DFT results

copper(I) hexafluoroarsenate (R-3m) by r2SCAN -> cell volume (hexagonal axes) 309.8 Å³, number of atoms in the cell 24
ordered In0.5Ga0.5As (P3m1) by PBEsol -> cell volume 101.8 Å³, number of atoms in the cell 4, volume per atom 25.45 Å³
Pt3TeSe5 (P3m1) by r2SCAN+rVV10 (remark: doubtful: it relaxed to a cell whose proportions differ from the given one's by over 8%) -> cell volume (9 atoms) 195.0 Å³
vanadium pentasulfide (Pmmn) by PET-OMat-S (machine-learned potential) -> cell volume 382.3 Å³, number of formula units Z 2
Ta2Co9Ni (P4/mmm) by EAM (force field) -> cell volume 143.5 Å³, number of atoms in the cell 12
LaYGa2 (P4/mmm) by PBEsol -> cell volume 94.71 Å³, number of atoms in the cell 4
Ag6BiPSe8 (F-43m) by PBEsol -> cell volume (Z = 4) 1656 Å³
Mg4La4Zn3CdIn4 (P-43m) by HSE06 (remark: doubtful: the cells may be in different spin or electronic states, so their differences needn't come from the stated change) -> cell volume 402.9 Å³, number of formula units Z 1, volume per atom 25.18 Å³
Zn3MnSe4 (P-43m) by r2SCAN -> cell volume (8 atoms) 188.6 Å³
CsK2MnS4 (I-42m) by r2SCAN -> cell volume 522.5 Å³, number of atoms in the cell 16, volume per atom 32.66 Å³
BaSrHfTiO6 (F-43m) by RPBE -> cell volume (40 atoms) 556.1 Å³, volume per atom 13.90 Å³
Ti8GaN4 (I4/m) by MACE-MPA-0 (machine-learned potential) -> cell volume 326.4 Å³, number of atoms in the cell 26
BaNiSn (P213) by r2SCAN -> cell volume 333.8 Å³, number of formula units Z 4
NbPtTe4 (P2/m) by PBE+D3(BJ) -> cell volume (Z = 1) 154.2 Å³
Li2TaNbO6 (R-3) by AM05 -> cell volume (hexagonal axes) 319.9 Å³, number of formula units Z 3, volume per atom 10.66 Å³
In3GaTe2S2 (Cm) by HSE06+D3(BJ) -> cell volume 462.4 Å³, number of formula units Z 2
Zr8In4Al3Ga (I4/mmm) by PBEsol -> cell volume 638.5 Å³, number of formula units Z 2
yttrium oxysulfate (C2/c) by r2SCAN -> cell volume (36 atoms) 423.7 Å³
HfZrTaNb5S12 (P1) by HSE06 -> cell volume (20 atoms) 423.6 Å³
VIr (Pm-3m) by HISS -> cell volume 28.70 Å³, number of atoms in the cell 2, volume per atom 14.35 Å³
MnCoB (Pnma) by PBEsol (remark: not the ground state) -> cell volume 103.3 Å³, number of formula units Z 4, volume per atom 8.606 Å³
CaCo2Ge2 (I4/mmm) by HSE06 -> cell volume (10 atoms) 158.6 Å³
face-centered cubic aluminum by EAM (force field) -> cell volume (4 atoms) 66.44 Å³
NbW2CrN2 (P4mm) by PBEsol -> cell volume (Z = 1) 68.07 Å³
CdHgS2 (P4/mmm) by r2SCAN -> cell volume 83.08 Å³, number of formula units Z 1
Ga3PSb2 (Imm2) by LDA -> cell volume (Z = 2) 297.8 Å³, volume per atom 24.81 Å³
Mn3Ga (Fm-3m) by HSE06 -> cell volume (16 atoms) 256.0 Å³
Na2HgSnTe4 (C2) by r2SCAN+rVV10 -> cell volume 596.3 Å³, number of formula units Z 2, volume per atom 37.27 Å³
CuCrV2O6 (C2) by PBE+U -> cell volume 415.6 Å³, number of formula units Z 4
Sr2Ti2Bi2OF2 (I4/mmm) by PBEsol -> cell volume (Z = 2) 357.2 Å³
CsSc4SnO2Te2 (P-3m1) by r2SCAN -> cell volume (Z = 1) 210.1 Å³, volume per atom 21.01 Å³
RuRh3 (Pmmm) by optB86b-vdW -> cell volume (Z = 1) 54.69 Å³, volume per atom 13.67 Å³